First-principles data

crystal & space group & case & theory & result \\
\hline
cubic perovskite BaNbO3 & Pm-3m & - & r2SCAN with the coupling to phonons & Sommerfeld coefficient γ (r2SCAN, SOC-corrected where applicable) 3.53 mJ/(mol K²) \\
strontium rhodium iridium boride Sr$_2$Rh$_3$Ir$_2$B$_4$ & Fmmm & - & Eliashberg theory (on r2SCAN's linear response, with PBEsol's spin-orbit correction) & Sommerfeld coefficient γ (r2SCAN, SOC-corrected where applicable) 12.35 mJ/(mol K²); anisotropic Eliashberg T$_c$ (r2SCAN, with any spin-orbit correction) 1.1 K; electron-phonon coupling constant λ 0.39; superconducting critical temperature T$_c$ from the isotropic Eliashberg equations 0.4 K; superconducting gap variation across the Fermi surface (r2SCAN, SOC-corrected where applicable) 94 %; clean-limit London penetration depth (r2SCAN, with any spin-orbit correction) 74 nm \\
LaHf2Ir2 & I4/mmm & - & Eliashberg theory (on r2SCAN's linear response, with PBEsol's spin-orbit correction) & Sommerfeld coefficient γ (r2SCAN, SOC-corrected where applicable) 16.63 mJ/(mol K²); anisotropic Eliashberg T$_c$ (r2SCAN, with any spin-orbit correction) 1.2 K; r2SCAN electron-phonon coupling constant λ including any spin-orbit correction 0.55; superconducting critical temperature T$_c$ (isotropic Migdal–Eliashberg, r2SCAN, with any spin–orbit coupling correction) 1.1 K; clean-limit London penetration depth (r2SCAN, with any spin-orbit correction) 73 nm; ξ$_{clean}$ (r²SCAN, incl. spin-orbit coupling correction, if any) 276 nm \\
alpha-tantalum hemicarbide & P-3m1 & - & Eliashberg theory (on r2SCAN's linear response, with PBEsol's spin-orbit correction) & Sommerfeld coefficient γ (r2SCAN, SOC-corrected where applicable) 1.68 mJ/(mol K²); anisotropic Eliashberg T$_c$ (r2SCAN, with any spin-orbit correction) 0.0 K; electron-phonon coupling constant λ 0.18; superconducting critical temperature T$_c$ (isotropic Migdal–Eliashberg, r2SCAN, with any spin–orbit coupling correction) 0.0 K; r2SCAN λ⟨ω²⟩ with spin-orbit correction where applied 245 meV²; logarithmic average phonon frequency ω$_{log}$ 20.9 meV \\
palladium copper hydride Pd$_4$Cu$_3$H$_3$ & I4mm & spin-orbit: if heavy & r2SCAN with the coupling to phonons & Sommerfeld coefficient γ (r2SCAN, SOC-corrected where applicable) 6.45 mJ/(mol K²) \\
intermetallic LiCa$_3$Ni & P2$_1$/m & - & r2SCAN with the coupling to phonons & Sommerfeld coefficient γ (r2SCAN, SOC-corrected where applicable) 9.66 mJ/(mol K²) \\
scandium titanium nitride ScTi$_4$N$_5$ & R-3m & spin-orbit: if heavy & r2SCAN with the coupling to phonons & Sommerfeld coefficient γ (r2SCAN, SOC-corrected where applicable) 14.64 mJ/(mol K²) \\
intermetallic VW$_2$Mo$_2$ & C2/m & - & Eliashberg theory (on r2SCAN's linear response, with PBEsol's spin-orbit correction) & Sommerfeld coefficient γ (r2SCAN, SOC-corrected where applicable) 6.26 mJ/(mol K²); anisotropic Eliashberg T$_c$ (r2SCAN, with any spin-orbit correction) 0.0 K; r2SCAN electron-phonon coupling constant λ including any spin-orbit correction 0.23; superconducting critical temperature T$_c$ (isotropic Migdal–Eliashberg, r2SCAN, with any spin–orbit coupling correction) 0.0 K; λ × mean-squared phonon energy 150 meV²; α²F-weighted log-average phonon energy from r2SCAN, including any correction for SOC 23.0 meV \\
intermetallic ZrCu$_7$Al$_5$ & Imm2 & - & r2SCAN with the coupling to phonons & Sommerfeld coefficient γ (r2SCAN, SOC-corrected where applicable) 10.06 mJ/(mol K²) \\
calcium aluminum titanium nitride CaAl$_4$Ti$_5$N$_{10}$ & P3m1 & spin-orbit: if heavy & r2SCAN with the coupling to phonons & Sommerfeld coefficient γ (r2SCAN, SOC-corrected where applicable) 24.11 mJ/(mol K²) \\
magnesium rhodium copper phosphide Mg$_4$RhCu$_6$P$_6$ & Im-3m & spin-orbit: if heavy & r2SCAN with the coupling to phonons & Sommerfeld coefficient γ (r2SCAN, SOC-corrected where applicable) 24.25 mJ/(mol K²) \\
intermetallic SmAgIn$_2$ & I4/mmm & - & r2SCAN with the coupling to phonons & Sommerfeld coefficient γ (r2SCAN, SOC-corrected where applicable) 3.97 mJ/(mol K²) \\